{"compound": "NiAu3", "space_group": "P4/mmm", "method": "WC", "volume of the conventional unit cell (Z = 1) [Å³]": 62.63, "volume per atom [Å³]": 15.66}
{"compound": "orthorhombic PtGa₄", "space_group": "Fmmm, #69", "method": "r²SCAN", "volume of the conventional unit cell [Å³]": 365.4, "number of atoms in the cell": 20}
{"compound": "rhombohedral Ni₃CuAl₃", "space_group": "R3m, #160", "method": "PBEsol", "unit cell volume (hexagonal axes, 21 atoms) [Å³]": 261.2}
{"compound": "orthorhombic Ti₂S₃O", "space_group": "Amm2, #38", "method": "LDA", "cell volume (Z = 2) [Å³]": 188.7, "volume per atom [Å³]": 15.73}
{"compound": "Ta2W3Nb2", "space_group": "R-3m", "method": "LDA", "cell volume V (hexagonal axes, Z = 3) [Å³]": 343.3, "volume per atom [Å³]": 16.35}
{"compound": "orthorhombic CsAgHfTe₃", "space_group": "Cmcm, #63", "method": "r2SCANh", "unit cell volume [Å³]": 814.3, "number of atoms in the cell": 24}
{"compound": "orthorhombic ZrCd₂", "space_group": "Fddd, #70", "method": "SCAN", "unit cell volume [Å³]": 516.7, "number of formula units Z": 8}
{"compound": "rhombohedral Sc₂Ag₂C", "space_group": "R3̄m, #166", "method": "r²SCAN", "cell volume (hexagonal axes, 15 atoms) [Å³]": 259.6}
{"compound": "thiogallate-type cadmium thioaluminate", "method": "r2SCAN+rVV10", "conventional cell volume [Å³]": 312.5, "number of formula units Z": 2, "volume per atom [Å³]": 22.32}
{"compound": "ReTcF8", "space_group": "P4/mmm", "method": "r2SCAN+rVV10", "volume of the unit cell (Z = 1) [Å³]": 119.4}
{"compound": "rhombohedral LaH₂Br", "space_group": "R3̄m, #166", "method": "r2SCAN+rVV10", "volume of the conventional unit cell (hexagonal axes, Z = 6) [Å³]": 445.7}
{"compound": "Na2ZnGeS4", "space_group": "C2", "method": "PBEsol", "volume of the conventional unit cell (48 atoms) [Å³]": 1070}